Calculations on Ti3Ir2NiZn2Si [Amm2] with SevenNet-l3i5 (machine-learned potential) yield an arithmetic mean of the Voigt and Reuss shear moduli of 47.62 GPa, a Hill-averaged Young's modulus of 130.2 GPa, a VRH Poisson's ratio of 0.367, a longitudinal sound velocity vl (polycrystalline) of 4.863 km/s, a transverse sound velocity vt of the polycrystalline aggregate of 2.230 km/s and a Debye temperature from elastic constants of 307.8 K.

With r2SCAN + SOC, we obtain for SiAsCl [R3m] a spin splitting of the valence band of 0.00 meV and a conduction-band spin splitting Δc of 4 meV.

Calculations on HfPdZn2 [F-43m] with r2SCAN yield a DOS(EF) (with SOC) of 0.37 per eV per atom.

Calculations on Ti8C5 [R-3m] with r2SCAN yield an electron–phonon coupling constant λ of 0.18, a partial λ of the lowest three phonon branches relative to λ_tot of 10 %, a SC transition temperature (Tc) of 0.00 K, a superconducting critical temperature Tc (anisotropic calculation) of 0.00 K, a phonon-enhanced Sommerfeld coefficient of 11 mJ/(K² mol of formula units) and a N(EF) for both spins of 0.30 per eV per atom.

With PBEsol, we obtain for KLuSe2 [P-3m1] (remark: without LO-TO splitting) a highest Γ-point phonon frequency of 182 cm^-1.

With r2SCAN, we obtain for the (20-1) Pd16B3 surface [C2/c] a surface formation energy of 1.71 J m-2.

Calculations on Cs2BeSiS4 [Fddd] with r2SCAN+rVV10 yield a Vzz(Cs) of 6.62 ×10²¹ V/m², a ηQ(Cs) of 0.35, a Cs quadrupolar coupling constant CQ (absolute value) of 0.549 MHz, a Cs NQR frequency ν_NQR (highest line) of 0.116 MHz, a Vzz(Be) of -0.014 ×10²¹ V/m² and a ηQ(Be) of 0.27.

Calculations on rhombohedral InF3 (01-12) on top of aragonite-type LaBO3 (100), coincidence cell 2 with r2SCAN+rVV10 yield a work per unit area to separate the interface into two free surfaces of 1.33 J m-2, a minimum atom–atom distance between film and substrate of 2.08 Å and an interfacial dipole shift of 0.825 eV.